DFT results

crystal & space group & case & functional & remark & result \\
\hline
Mg₂In₂Se₅ & P3̄m1, No. 164 & Hᵢ & r2SCAN+rVV10 with HSE06 band edges & - & transition level above valence band (+1/-1) 1.26 eV; transition level below conduction band (+1/-1) 0.19 eV \\
C₁₄H₄₂CdN₄O₁₆ & C2, No. 5 & - & r2SCAN+rVV10 & - & elastic constant (C44) 6.7 GPa; elastic constant (C55) 5.1 GPa; elastic constant (C66) 13.0 GPa; elastic constant (C15) -5.2 GPa; elastic constant (C25) -3.5 GPa; elastic constant (C35) -1.2 GPa \\
TiNb₃Ga₂C₂ & P3m1, No. 156 & - & r2SCAN & - & volume 14 Å³/atom \\
Tl₉GdTe₆ & I4/m, No. 87 & - & r2SCAN+rVV10 & without LO-TO splitting & highest zone-center phonon frequency 113 cm-1 \\
RbBiTi₂O₆ & C2/c, No. 15 & - & r2SCAN & - & electrons per atom (filled shells, Ti 3d) 2.1; band centre from the valence band top (filled shells, Ti 3d) -2.50 eV; electrons per atom (filled shells, O 2p) 4.9; band centre from the valence band top (filled shells, O 2p) -1.85 eV \\
La₂NiCoO₆ & R3̄, No. 148 & temperature: 600 K & r2SCAN+U & - & frequency below which heat is carried (50%) 83 cm-1; frequency below which heat is carried (90%) 439 cm-1 \\
C₈H₂₀N₆S₂ & Cc, No. 9 & - & r2SCAN+rVV10 & - & electrons per atom (filled shells, C 2p) 2.7; band centre from the valence band top (filled shells, C 2p) -5.82 eV; electrons per atom (filled shells, H 1s) 0.6; band centre from the valence band top (filled shells, H 1s) -6.70 eV; electrons per atom (filled shells, N 2p) 3.9; band centre from the valence band top (filled shells, N 2p) -5.73 eV \\
TaFeB & P31m & P substituting for B (6-fold site), 1 in 9 & PBEsol & doubtful & net spin moment of the cell 0.002 μB \\
Ag₂CrO₄ & Fddd, No. 70 & - & r2SCAN & - & mean Bader basin volume (Ag) 17.6 Å³; mean Bader basin volume (Cr) 7.2 Å³; mean Bader basin volume (O) 13.5 Å³ \\
Ti₂Nb₄Ge₅ & Ibam, No. 72 & - & r2SCAN & - & absorption of a small sphere in water (400 to 700 nm) 12 μm²/μm³; absorption of a small sphere in water (700 to 1350 nm) 5.3 μm²/μm³ \\
MgAg/ZnO(101̄0) contact & - & - & r2SCAN & - & interface energy -2.42 J/m² \\
Bi₂Cu₂InO₄S₂ & I4/mmm, No. 139 & - & r2SCAN+rVV10 & - & width of hyperbolic range 0.52 eV; mean interband ε2 from 800 to 2500 nm 1.2 \\
Y2Ag & P-62m & at 2 GPa & LAK & - & density of states within about 0.2 eV of the Fermi level 0.612 states/eV per atom \\
La₃SnN & Imm2, No. 44 & - & r2SCAN & - & density of states within about 0.2 eV of the Fermi level 0.617 states/eV per atom \\
ZnCo₃O₇ & R3̄, No. 148 & temperature: 600 K & r2SCAN+U & - & frequency below which heat is carried in 100 nm grains (50%) 81 cm-1; frequency below which heat is carried in 100 nm grains (90%) 249 cm-1 \\
Ir₃Zn & R3̄m, No. 166 & - & PBEsol & - & formation energy 0.0 eV/atom \\
Cu₃VS₃Se & R3m, No. 160 & uniaxial strain ∥ [112̄0]: +1.5% & WC & - & calculated band gap 0.9 eV \\
RbCoO₂ & P1̄, No. 2 & - & r2SCAN+U & - & volume 17 Å³/atom \\
Ca3SnH2 & Cmcm & holes & HSE06 with spin–orbit coupling & - & highest power factor over relaxation time (with a coefficient of at least 100 microvolt per K, 300 K) 5.0 ×10¹⁰ W/(m K² s) \\
CrGeSe3 & R-3 & at 300 K & r2SCAN+rVV10 & - & median free path (heat carriers) 130 nm; median speed (heat carriers) 2.6 km/s; median lifetime (heat carriers) 40 ps \\
Sm₂Co₃Ga₉ & Cmcm, No. 63 & - & r2SCAN & metallic, and in good metals electrons carry most of the heat & bulk over shear modulus 1.61; longitudinal sound speed 5.11 km/s; transverse sound speed 2.98 km/s; mean sound speed 3.30 km/s; Debye temperature 393 K; minimum lattice thermal conductivity 0.98 W/(m K) \\
Cu₂ZnAl₂ & Pmmn, No. 59 & - & r2SCAN & - & elastic constant (C44) 78.7 GPa; elastic constant (C55) 82.9 GPa; elastic constant (C66) 36.2 GPa \\
AgAu₂ & P3̄m1, No. 164 & - & r2SCAN & - & mean Bader charge (Ag) 0.26 e; mean Bader charge (Au) -0.13 e \\
Hf2TiSe6 & P-31m & sheet, 1 layer & r2SCAN+D3(BJ) & - & cleavage energy 0.4 J/m2 \\